Simulation summary

With r²SCAN+rVV10 with HSE06 band edges, we obtain for a vertical GaS/SbI3 heterostructure of monolayers a conduction band offset ΔE_c (positive if lower in SbI3) of 0.510 eV. Calculations on a vertical PbO/Sb2Te3 heterostructure of monolayers with r²SCAN+rVV10 with HSE06 band edges yield a conduction band offset ΔE_c (positive if lower in Sb2Te3) of 2.44 eV. Calculations on a vertical InSe/phosphorene heterostructure of monolayers with r²SCAN+rVV10 with HSE06 band edges yield a conduction band offset ΔE_c (positive if lower in phosphorene) of -0.244 eV. Calculations on a vertical ZrNCl/GaS heterostructure of monolayers with r²SCAN+rVV10 with HSE06 band edges yield a conduction band offset ΔE_c (positive if lower in GaS) of -1.02 eV. Calculations on a vertical MoTeSe/WSSe heterostructure of monolayers with r²SCAN+rVV10 with HSE06 band edges yield a conduction band offset ΔE_c (positive if lower in WSSe) of -0.827 eV. With r²SCAN+rVV10 with HSE06 band edges, we obtain for a vertical In2Se3-up/PbI2 heterostructure of monolayers a conduction band offset ΔE_c (positive if lower in PbI2) of -1.10 eV. Calculations on a vertical PtSSe/ZrSe2 heterostructure of monolayers with r²SCAN+rVV10 with HSE06 band edges yield a conduction band offset ΔE_c (positive if lower in ZrSe2) of 0.964 eV. With r²SCAN+rVV10 with HSE06 band edges, we obtain for a vertical GaS/InSe heterostructure of monolayers a conduction band offset ΔE_c (positive if lower in InSe) of 0.527 eV.